Simulation summary

We ran LDA on Ta2MnRu (No. 225) and found that its unit cell volume (Z = 4) is 229.8 Å³.
We ran PBEsol on MoCoSi (P-62m) and found that its unit cell volume is 110.9 Å³, its number of atoms in the cell is 9 and its volume per atom is 12.32 Å³.
When BaMgZnGa2 (No. 5) is calculated with MACE-MPA-0 (machine-learned potential), the unit cell volume (Z = 6) is 735.1 Å³.
We ran r2SCAN on LiScMg2 (No. 225) and found that its unit cell volume is 352.5 Å³, its number of formula units Z is 4 and its volume per atom is 22.03 Å³.